First-principles data

C1 Ge1 Si2 in #160 / PET-OMat-S (machine-learned potential) / unit cell volume (hexagonal axes): 184.0 Å³ / number of atoms in the cell: 12 / volume per atom: 15.34 Å³
Cu2MnIn in Fm-3m / AM05 / unit cell volume (Z = 4): 225.9 Å³
MgO in F-43m / PBEsol+U / unit cell volume: 95.73 Å³ / number of atoms in the cell: 8 / volume per atom: 11.97 Å³
Ag2 S5 Sr2 U1 in #12 / PBEsol / unit cell volume (Z = 2): 451.0 Å³ / volume per atom: 22.55 Å³
Te2AsPSe in C2/m / rVV10 / unit cell volume: 536.3 Å³ / number of formula units Z: 4 / volume per atom: 26.81 Å³
TiNiSb in P63mc / r²SCAN / unit cell volume (Z = 2): 99.95 Å³
CaLa2Bi2Te3 in I4/mmm / r²SCAN / unit cell volume (16 atoms): 531.8 Å³ / volume per atom: 33.24 Å³
Co1 Cr1 Li2 P2 in #115 / WC / unit cell volume (6 atoms): 81.80 Å³
TiWRhAl3 in Amm2 / SevenNet-0 (machine-learned potential) / unit cell volume (12 atoms): 182.6 Å³ / volume per atom: 15.22 Å³
C1 Hf2 N3 Ta2 in #65 / PBEsol / unit cell volume (16 atoms): 177.6 Å³
ordered In0.5Al0.5S in #15 / PBEsol / unit cell volume (16 atoms): 372.5 Å³
As5 Li3 Zr4 in #164 / r²SCAN / unit cell volume (12 atoms): 214.9 Å³
Fe1 Mn2 Pt1 Zn4 in #47 / PET-OMat-S (machine-learned potential) / unit cell volume: 110.6 Å³ / number of formula units Z: 1
Al4 Cr1 Mn1 in #123 / r²SCAN / unit cell volume: 84.48 Å³ / number of formula units Z: 1 / volume per atom: 14.08 Å³
diamond-cubic Ge in Fd-3m / vdW-DF3-opt2 / unit cell volume: 187.0 Å³ / number of atoms in the cell: 8
C1 N1 V1 Zr1 in #51 / SevenNet-0 (machine-learned potential) / unit cell volume: 86.43 Å³ / number of atoms in the cell: 8
Na4Ba3P4 in Immm / r2SCAN+rVV10 / unit cell volume (Z = 2): 565.2 Å³ / volume per atom: 25.69 Å³
CsCdBr3 (cesium cadmium bromide) in #194 / r²SCAN / unit cell volume (Z = 2): 352.8 Å³ / volume per atom: 35.28 Å³
TmTlTe2 in R-3m / MACE-MPA-0 (machine-learned potential) (remark: not the ground state) / unit cell volume (hexagonal axes, Z = 3): 416.0 Å³
Au4 Lu1 Zr1 in #12 / SevenNet-l3i5 (machine-learned potential) / unit cell volume (Z = 2): 237.5 Å³
Nb1 W7 in #123 / PET-OMAD-S (machine-learned potential) / unit cell volume: 127.2 Å³ / number of formula units Z: 1
Mn1 Ni2 in #12 / PET-OMat-S (machine-learned potential) / unit cell volume (6 atoms): 64.13 Å³
C1 Hf2 in #164 / PBEsol / unit cell volume: 48.22 Å³ / number of atoms in the cell: 3 / volume per atom: 16.07 Å³
BaRuN2 in R3m / rev-vdW-DF2 / unit cell volume (hexagonal axes): 204.6 Å³ / number of atoms in the cell: 12 / volume per atom: 17.05 Å³